First-principles data

NbC in F-43m was studied in DFT (PBEsol), where its cell volume (8 atoms) equals 110.5 Å³. intermetallic ScIrCu in Cmcm, #63 was studied in r2SCAN+D3(BJ)-ATM, where its cell volume equals 189.8 Å³, its number of atoms in the cell equals 12 and its volume per atom equals 15.81 Å³. Within r2SCAN+D3(BJ)-ATM, Hf$_{2}$GaN (hafnium gallium nitride) in P6$_{3}$/mmc, #194 is found to have a cell volume of 122.1 Å³ and a number of atoms in the cell of 8. Within GFN1-xTB (tight binding), zinc-blende AlP in F-43m is found to have a cell volume of 172.0 Å³, a number of formula units Z of 4 and a volume per atom of 21.50 Å³. intermetallic La$_{4}$Pd$_{2}$Zn$_{3}$Ag$_{3}$ in Fmm2, #42 was studied in SCAN+rVV10, where its cell volume (48 atoms) equals 1100 Å³ and its volume per atom equals 22.92 Å³. Within r2SCAN meta-GGA, CaZn$_{2}$F$_{6}$ (calcium zinc fluoride) in Pnma, #62 is found to have a cell volume of 442.1 Å³ and a number of atoms in the cell of 36. Y$_{6}$WO$_{12}$ (yttrium tungsten oxide) in R-3, #148 was studied in DFT (PBE), where its cell volume (hexagonal axes) equals 783.2 Å³, its number of atoms in the cell equals 57 and its volume per atom equals 13.74 Å³. Within r2SCAN+U, Ni$_{7}$SnTa$_{16}$O$_{48}$ (nickel tin tantalum oxide) in P-1, #2 is found to have a cell volume of 830.9 Å³ and a number of formula units Z of 1. Within PET-OMAD-S (machine-learned potential), Zn$_{8}$S$_{7}$Se in P3m1, #156 is found to have a cell volume of 313.6 Å³ and a number of formula units Z of 1. Within r2SCAN+U+rVV10, Co3TeO5 in I4/mmm is found to have a cell volume (Z = 4) of 400.0 Å³. LuIr$_{2}$BeB (lutetium iridium beryllium boride) in P4/nmm, #129 was studied in r2SCAN meta-GGA, where its cell volume (Z = 2) equals 136.1 Å³ and its volume per atom equals 13.61 Å³. Within r2SCAN meta-GGA, ordered Sc$_{0.8}$In$_{0.2}$N in Immm, #71 is found to have a cell volume (20 atoms) of 234.4 Å³ and a volume per atom of 11.72 Å³.